1. Ga4AlN2P3 [R3m, #160]: PET-OMat-S (machine-learned potential) conventional cell volume (hexagonal axes, Z = 3) 503.5 Å³, volume per atom 16.78 Å³
2. WIr2Co [P4/mmm, #123]: SG4 conventional cell volume 53.74 Å³, number of formula units Z 1, volume per atom 13.44 Å³
3. LuNi9Hg2 [P4/mbm, #127]: DFT-PBE conventional cell volume 324.7 Å³, number of atoms in the cell 24
4. NiSi3P4 [I-42m, #121]: SevenNet-0 (machine-learned potential) conventional cell volume 282.9 Å³, number of formula units Z 2
5. Nb5CrC5 [Cm]: DFT-r2SCAN conventional cell volume (22 atoms) 261.4 Å³, volume per atom 11.88 Å³
6. Fe2PtPd [P4/mmm, #123]: DFT-PBE conventional cell volume (4 atoms) 55.67 Å³
7. MgSc2Al [Fm-3m]: DFT-PBEsol conventional cell volume 324.7 Å³, number of atoms in the cell 16
8. Ti3NiZn2 [P4/mmm, #123]: r2SCAN+rVV10 conventional cell volume 87.84 Å³, number of atoms in the cell 6, volume per atom 14.64 Å³
9. cubic perovskite KGeI3: DFT-r2SCAN conventional cell volume (Z = 1) 203.1 Å³
10. spinel MgIn2O4: PBEsol+D3(BJ) conventional cell volume 705.0 Å³, number of formula units Z 8
11. BaMg2Sb2 [I4/mmm, #139]: PET-OMAD-S (machine-learned potential) conventional cell volume (10 atoms) 298.0 Å³
12. InN [P6_3/mmc, #194]: PET-OMAD-S (machine-learned potential) conventional cell volume 51.89 Å³, number of atoms in the cell 4
13. ZnCrF6 [R-3]: DFT-PBEsol conventional cell volume (hexagonal axes, Z = 3) 288.7 Å³, volume per atom 12.03 Å³
14. In2Ga3P2Bi3 [R3m, #160]: DFT-PBEsol conventional cell volume (hexagonal axes) 871.4 Å³, number of atoms in the cell 30
15. Zr3PS4 [P6_3/mmc, #194]: DFT-r2SCAN conventional cell volume (Z = 2) 364.2 Å³
16. A15 V3Ge: r2SCANh conventional cell volume 106.2 Å³, number of atoms in the cell 8
17. Cm2RuH6 [Fm-3m, #225]: DFT-r2SCAN conventional cell volume 382.0 Å³, number of atoms in the cell 36
18. Ag2Al [P-62m]: r2SCAN-L conventional cell volume (Z = 3) 150.4 Å³, volume per atom 16.71 Å³
19. YInAlN3 [P3m1, #156]: AM05 conventional cell volume 70.32 Å³, number of formula units Z 1
20. Sr2CuRuO6 [Cm, #8]: DFT-r2SCAN conventional cell volume 238.0 Å³, number of formula units Z 2
21. CaSnBi2O8 [Cmmm, #65]: MACE-MPA-0+D3(BJ) (machine-learned potential) conventional cell volume 333.7 Å³, number of atoms in the cell 24, volume per atom 13.90 Å³
22. Ag2CuIn3 [P3m1]: DFT-PBEsol conventional cell volume (Z = 1) 116.3 Å³
23. Ge2ScGaTe5 [P3m1, #156]: rev-vdW-DF2 conventional cell volume (9 atoms) 250.7 Å³
24. TaIrPtNi [I-4m2, #119]: DFT-HSE06 conventional cell volume (Z = 2) 113.7 Å³, volume per atom 14.21 Å³
25. CdHfBr6 [R3, #146]: PET-OMAD-S+D3(BJ) (machine-learned potential) conventional cell volume (hexagonal axes) 681.9 Å³, number of formula units Z 3
26. Mg2Zn16P6Se9 [C222]: r2SCAN+rVV10 conventional cell volume 2728 Å³, number of formula units Z 4, volume per atom 20.67 Å³
27. Ti2PtCuAl2 [P-6m2, #187]: r2SCAN+SOC conventional cell volume (Z = 1) 89.56 Å³, volume per atom 14.93 Å³
28. MgFeGa [I4mm, #107]: HISS (remark: not the ground state; doubtful: it relaxed to a cell whose proportions differ from the given one's by over 8%) conventional cell volume (Z = 2) 101.7 Å³
29. Zn2Ge2P3Sb [C2, #5]: DFT (LDA) conventional cell volume (16 atoms) 335.5 Å³
30. MoPt2Ag [P4/mmm, #123]: DFT-r2SCAN conventional cell volume (4 atoms) 62.70 Å³
31. SnGeSiN4 [Imma, #74]: DFT-r2SCAN conventional cell volume 290.8 Å³, number of atoms in the cell 28
32. ordered Sn0.2Si0.3Ge0.5 [I-4m2, #119]: MS2 conventional cell volume 480.6 Å³, number of atoms in the cell 20, volume per atom 24.03 Å³